Calculations on Ta2WRu (space group Fm-3m, No. 225) with r2SCAN yield a reflectance (450 nm) of 58 %, a reflectance (550 nm) of 65 %, a reflectance (633 nm) of 66 % and a reflectance (650 nm) of 64 %. With r2SCAN+rVV10, we obtain for Au2Bi3 (space group C2/c) a reflectance (450 nm) of 69 %, a reflectance (550 nm) of 74 %, a reflectance (633 nm) of 77 % and a reflectance (650 nm) of 77 %. Calculations on NiGaSn (space group F-43m, No. 216) with r2SCAN yield a reflectance (450 nm) of 69 %, a reflectance (550 nm) of 59 %, a reflectance (633 nm) of 42 % and a reflectance (650 nm) of 40 %. Calculations on LaRhGeSi2 (space group I4mm) with r2SCAN yield a reflectance (450 nm) of 51 %, a reflectance (550 nm) of 51 %, a reflectance (633 nm) of 56 % and a reflectance (650 nm) of 56 %. Calculations on ScNi9Sb2 (space group P4/mmm, No. 123) with r2SCAN yield a reflectance (450 nm) of 49 %, a reflectance (550 nm) of 59 %, a reflectance (633 nm) of 64 % and a reflectance (650 nm) of 65 %. With r2SCAN, we obtain for Ta3Nb2W3 (space group Immm, No. 71) a reflectance (450 nm) of 53 %, a reflectance (550 nm) of 54 %, a reflectance (633 nm) of 57 % and a reflectance (650 nm) of 57 %. Calculations on ScNiBC (space group P4/nmm, No. 129) with r2SCAN yield a reflectance (450 nm) of 46 %, a reflectance (550 nm) of 48 %, a reflectance (633 nm) of 49 % and a reflectance (650 nm) of 49 %. Calculations on Ba2Pd4GaSn3 (space group P-4m2, No. 115) with r2SCAN yield a reflectance (450 nm) of 38 %, a reflectance (550 nm) of 65 %, a reflectance (633 nm) of 69 % and a reflectance (650 nm) of 70 %. With r2SCAN, we obtain for Y2Zn3Ge (space group Fmmm, No. 69) a reflectance (450 nm) of 42 %, a reflectance (550 nm) of 44 %, a reflectance (633 nm) of 50 % and a reflectance (650 nm) of 51 %. With r2SCAN, we obtain for BaYPt2Ga2 (space group P-3m1, No. 164) a reflectance (450 nm) of 40 %, a reflectance (550 nm) of 57 %, a reflectance (633 nm) of 65 % and a reflectance (650 nm) of 65 %. With r2SCAN, we obtain for CoPt2 (space group I4/mmm, No. 139) a reflectance (450 nm) of 65 %, a reflectance (550 nm) of 69 %, a reflectance (633 nm) of 72 % and a reflectance (650 nm) of 72 %. Calculations on Ni3GaGe3 (space group R-3, No. 148) with r2SCAN yield a reflectance (450 nm) of 52 %, a reflectance (550 nm) of 53 %, a reflectance (633 nm) of 54 % and a reflectance (650 nm) of 54 %. With r2SCAN, we obtain for LaPd4Sn12 (space group Im-3) a reflectance (450 nm) of 66 %, a reflectance (550 nm) of 67 %, a reflectance (633 nm) of 65 % and a reflectance (650 nm) of 65 %. With r2SCAN, we obtain for Nb6PdPt (space group Pm-3, No. 200) a reflectance (450 nm) of 65 %, a reflectance (550 nm) of 66 %, a reflectance (633 nm) of 65 % and a reflectance (650 nm) of 65 %. With r2SCAN, we obtain for V3Mo2Al (space group P4/mmm) a reflectance (450 nm) of 55 %, a reflectance (550 nm) of 60 %, a reflectance (633 nm) of 63 % and a reflectance (650 nm) of 64 %. With r2SCAN, we obtain for U2PtC2 (space group I4/mmm, No. 139) a reflectance (450 nm) of 45 %, a reflectance (550 nm) of 47 %, a reflectance (633 nm) of 43 % and a reflectance (650 nm) of 43 %.